Calculated properties

- zirconium dialuminide (ZrAl2) [P63/mmc, #194]: DFT-r2SCAN energy above hull 0.0 meV/atom, cohesive energy 4.89 eV/atom, states at Fermi level 0.24 per eV per atom, unenhanced Sommerfeld coefficient 1.71 mJ/(mol K²), density 4.57 g/cm³ [expt.: ZrAl2 (C14, MgZn2 type Laves phase, P63/mmc): density = 4.56 g/cm³ (calculated from X-ray cell)]
- In2Pt2Ba [I4/mmm, #139]: DFT-r2SCAN energy above hull 71 meV/atom, cohesive energy 4.36 eV/atom, states at Fermi level 0.38 per eV per atom, unenhanced Sommerfeld coefficient 4.45 mJ/(mol K²), density 9.95 g/cm³, formation energy with spin-orbit coupling -0.681 eV/atom
- PtRh2Ti3 [Cmmm, #65]: DFT-r2SCAN energy above hull 28 meV/atom, cohesive energy 5.95 eV/atom, states at Fermi level 0.86 per eV per atom, unenhanced Sommerfeld coefficient 12.18 mJ/(mol K²), density 10.07 g/cm³, formation energy with spin-orbit coupling -0.848 eV/atom
- La3Ce2UN6 [C2/m]: DFT-r2SCAN energy above hull 0.0 meV/atom, cohesive energy 6.14 eV/atom, states at Fermi level 0.38 per eV per atom, unenhanced Sommerfeld coefficient 10.8 mJ/(mol K²), density 8.35 g/cm³, formation energy with spin-orbit coupling -1.659 eV/atom
- AlNi4Nb [C2/m, #12]: DFT-r2SCAN energy above hull 84 meV/atom, cohesive energy 5.10 eV/atom, states at Fermi level 0.77 per eV per atom, unenhanced Sommerfeld coefficient 10.92 mJ/(mol K²), density 8.09 g/cm³
- Rh4TaY2Ge3 [P-4m2, #115]: DFT-r2SCAN energy above hull 41 meV/atom, cohesive energy 5.83 eV/atom, states at Fermi level 0.51 per eV per atom, unenhanced Sommerfeld coefficient 11.9 mJ/(mol K²), density 9.17 g/cm³, formation energy with spin-orbit coupling -0.871 eV/atom
- Ti6RhS12 [C2/m, #12]: DFT-r2SCAN energy above hull 1 meV/atom, cohesive energy 5.08 eV/atom, states at Fermi level 0.29 per eV per atom, unenhanced Sommerfeld coefficient 13.1 mJ/(mol K²), density 3.71 g/cm³
- Mn5SrP3 [Cmcm, #63]: DFT-r2SCAN energy above hull 66 meV/atom, cohesive energy 3.79 eV/atom, states at Fermi level 0.35 per eV per atom, unenhanced Sommerfeld coefficient 7.56 mJ/(mol K²), density 5.24 g/cm³
- Pd3HfMg2 [Cmmm, #65]: DFT-r2SCAN energy above hull 0.0 meV/atom, cohesive energy 4.40 eV/atom, states at Fermi level 0.44 per eV per atom, unenhanced Sommerfeld coefficient 6.30 mJ/(mol K²), density 9.01 g/cm³, formation energy with spin-orbit coupling -0.719 eV/atom
- Sn4Pd2CaSr [Amm2, #38]: DFT-r2SCAN energy above hull 12 meV/atom, cohesive energy 3.83 eV/atom, states at Fermi level 0.32 per eV per atom, unenhanced Sommerfeld coefficient 6.00 mJ/(mol K²), density 6.97 g/cm³, formation energy with spin-orbit coupling -0.686 eV/atom
- Bi3Yb4 [I-43d, #220]: r2SCAN+rVV10 energy above hull 0.0 meV/atom, cohesive energy 3.44 eV/atom, states at Fermi level 2.06 per eV per atom, unenhanced Sommerfeld coefficient 33.95 mJ/(mol K²), density 10.45 g/cm³, formation energy with spin-orbit coupling -1.043 eV/atom
- IrMo2Ti8 [C2/m, #12]: DFT-r2SCAN energy above hull 24 meV/atom, cohesive energy 5.34 eV/atom, states at Fermi level 0.99 per eV per atom, unenhanced Sommerfeld coefficient 25.7 mJ/(mol K²), density 7.17 g/cm³, formation energy with spin-orbit coupling -0.259 eV/atom
- β-NbPd3 [Pmmn]: DFT-r2SCAN energy above hull 0.0 meV/atom, cohesive energy 5.12 eV/atom, states at Fermi level 0.40 per eV per atom, unenhanced Sommerfeld coefficient 3.80 mJ/(mol K²), density 11.2 g/cm³
- Hf2ZrNb [P4/mmm]: DFT-r2SCAN energy above hull 126 meV/atom, cohesive energy 6.10 eV/atom, states at Fermi level 1.42 per eV per atom, unenhanced Sommerfeld coefficient 13.40 mJ/(mol K²), density 10.48 g/cm³, formation energy with spin-orbit coupling 0.110 eV/atom
- BiY6P3S2 [C2/m, #12]: DFT-r2SCAN energy above hull 61 meV/atom, cohesive energy 5.47 eV/atom, states at Fermi level 0.29 per eV per atom, unenhanced Sommerfeld coefficient 8.2 mJ/(mol K²), density 5.24 g/cm³, formation energy with spin-orbit coupling -1.879 eV/atom
- nickel (Ni) [I4/mmm, #139]: DFT-r2SCAN energy above hull 90 meV/atom, cohesive energy 4.56 eV/atom, states at Fermi level 1.02 per eV per atom, unenhanced Sommerfeld coefficient 2.40 mJ/(mol K²), density 9.18 g/cm³ [expt.: Ni (Fm-3m): cohesive energy = 4.46 eV per atom (heat of atomization), density = 8.9 g/cm³ (fibre); Ni (fcc, Fm-3m): Sommerfeld coefficient = 7.28 mJ/(mol K²) (specific heat)]
- TaCeCa2N4 [P2/m, #10]: DFT-r2SCAN energy above hull 80 meV/atom, cohesive energy 5.86 eV/atom, states at Fermi level 0.36 per eV per atom, unenhanced Sommerfeld coefficient 6.88 mJ/(mol K²), density 6.90 g/cm³, formation energy with spin-orbit coupling -1.455 eV/atom
- Ga3ZnNi4 [P4/mmm, #123]: DFT-r2SCAN energy above hull 23 meV/atom, cohesive energy 3.92 eV/atom, states at Fermi level 0.47 per eV per atom, unenhanced Sommerfeld coefficient 8.88 mJ/(mol K²), density 8.93 g/cm³
- SnGa4Au3Ba2 [P-4m2, #115]: DFT-r2SCAN energy above hull 15 meV/atom, cohesive energy 3.49 eV/atom, states at Fermi level 0.46 per eV per atom, unenhanced Sommerfeld coefficient 10.9 mJ/(mol K²), density 8.94 g/cm³, formation energy with spin-orbit coupling -0.611 eV/atom
- La2Pd3AgAs4 [P-4m2]: DFT-r2SCAN energy above hull 34 meV/atom, cohesive energy 4.37 eV/atom, states at Fermi level 0.33 per eV per atom, unenhanced Sommerfeld coefficient 7.8 mJ/(mol K²), density 8.27 g/cm³
- Bi2AuLa [I4/mmm, #139]: r2SCAN+rVV10 energy above hull 66 meV/atom, cohesive energy 4.01 eV/atom, states at Fermi level 0.40 per eV per atom, unenhanced Sommerfeld coefficient 3.80 mJ/(mol K²), density 11.31 g/cm³, formation energy with spin-orbit coupling -0.713 eV/atom
- Cu15Mg2Y2 [R-3m, #166]: DFT-r2SCAN energy above hull 45 meV/atom, cohesive energy 3.81 eV/atom, states at Fermi level 0.52 per eV per atom, unenhanced Sommerfeld coefficient 23.2 mJ/(mol K²), density 7.35 g/cm³
- Cu8Pd [I4/mmm, #139]: DFT-r2SCAN energy above hull 0.0 meV/atom, cohesive energy 3.96 eV/atom, states at Fermi level 0.27 per eV per atom, unenhanced Sommerfeld coefficient 5.76 mJ/(mol K²), density 9.57 g/cm³
- Pu2Rb2F7 [Cmmm, #65]: DFT-r2SCAN energy above hull 50 meV/atom, cohesive energy 4.85 eV/atom, states at Fermi level 0.59 per eV per atom, unenhanced Sommerfeld coefficient 15.3 mJ/(mol K²), density 6.02 g/cm³, formation energy with spin-orbit coupling -3.524 eV/atom